Calculated properties

Formula; Symmetry; Functional; Result
tetragonal V2WMo5; I4/mmm; r²SCAN; Fermi-level DOS including spin-orbit effects 0.43 per eV per atom
orthorhombic Sr6IrPt; Amm2; r2SCAN+rVV10; Fermi-level DOS including spin-orbit effects 0.63 per eV per atom
tetragonal Ca2Rh4ZnSb3; P-4m2; r²SCAN; Fermi-level DOS including spin-orbit effects 0.52 per eV per atom
rhombohedral Au2SiSb; R-3m; r²SCAN; Fermi-level DOS including spin-orbit effects 0.38 per eV per atom
Al3Te4; R-3m; r2SCAN+rVV10; Fermi-level DOS including spin-orbit effects 0.19 per eV per atom
rhombohedral NaZr2AsTe2; R-3m; r2SCAN+rVV10; Fermi-level DOS including spin-orbit effects 0.31 per eV per atom
tetragonal GaSiTe4; I-4; r2SCAN+rVV10; Fermi-level DOS including spin-orbit effects 0.82 per eV per atom
hexagonal HfMn6Sn6; P6/mmm; r²SCAN; Fermi-level DOS including spin-orbit effects 0.77 per eV per atom
rhombohedral Ba2SrRe2O9; R-3m; r²SCAN; Fermi-level DOS including spin-orbit effects 0.28 per eV per atom
Bi2FeO6; P42/mnm; r2SCAN+U; Fermi-level DOS including spin-orbit effects 0.20 per eV per atom
tetragonal La2Mg2Sb2N; I4/mmm; r²SCAN; Fermi-level DOS including spin-orbit effects 0.30 per eV per atom
hexagonal Th5Sn3; P6_3/mcm; r²SCAN; Fermi-level DOS including spin-orbit effects 0.56 per eV per atom
tetragonal CaPt4In6; I-42m; r²SCAN; Fermi-level DOS including spin-orbit effects 0.42 per eV per atom
rhombohedral Hf5S8; R-3m; r²SCAN; "Fermi-level DOS including spin-orbit effects 0.31 per eV per atom; cohesion energy calculated with SO coupling 5.89 eV/atom"
Ba2Pd2Au; Immm; r²SCAN; Fermi-level DOS including spin-orbit effects 0.46 per eV per atom
hexagonal Y3IrAg2In3; P-62m; r²SCAN; Fermi-level DOS including spin-orbit effects 0.70 per eV per atom
monoclinic Au6InAl; C2/m; r²SCAN; Fermi-level DOS including spin-orbit effects 0.32 per eV per atom
EuIn2Sn; P4/mmm; r²SCAN; Fermi-level DOS including spin-orbit effects 0.62 per eV per atom
BaCuThS4; P21/m; r²SCAN; Fermi-level DOS including spin-orbit effects 0.10 per eV per atom
orthorhombic Y5ZrIr6; Immm; r²SCAN; "Fermi-level DOS including spin-orbit effects 0.37 per eV per atom; cohesion energy calculated with SO coupling 6.21 eV/atom"
tetragonal LaNiPtGa2; P4/nmm; r²SCAN; Fermi-level DOS including spin-orbit effects 0.56 per eV per atom
tetragonal Sr2Zn3InSn4; P-4m2; r²SCAN; Fermi-level DOS including spin-orbit effects 0.17 per eV per atom
Y4Te7; P-42m; r2SCAN+rVV10; Fermi-level DOS including spin-orbit effects 0.14 per eV per atom
tetragonal BaSn2Bi2; I4/mmm; r2SCAN+rVV10; Fermi-level DOS including spin-orbit effects 0.44 per eV per atom
cubic La12Ni6Bi; Im-3; r²SCAN; Fermi-level DOS including spin-orbit effects 1.18 per eV per atom
tetragonal Ca2Pd4Ga3Sn; P-4m2; r²SCAN; Fermi-level DOS including spin-orbit effects 0.47 per eV per atom
orthorhombic Sr3PtSn2; Pnma; r²SCAN; Fermi-level DOS including spin-orbit effects 0.74 per eV per atom
TlAgPdBr5; C2/c; r2SCAN+rVV10; Fermi-level DOS including spin-orbit effects 0.07 per eV per atom
orthorhombic Rh4GaSb; Cmcm; r²SCAN; Fermi-level DOS including spin-orbit effects 0.70 per eV per atom
monoclinic Ba2AuAs2; C2/m; r2SCAN+rVV10; Fermi-level DOS including spin-orbit effects 0.04 per eV per atom
Sc2SbTe; P4/mmm; r2SCAN+rVV10; Fermi-level DOS including spin-orbit effects 0.47 per eV per atom
Ta3Ru4; Pnma; r²SCAN; "Fermi-level DOS including spin-orbit effects 0.52 per eV per atom; cohesion energy calculated with SO coupling 7.12 eV/atom"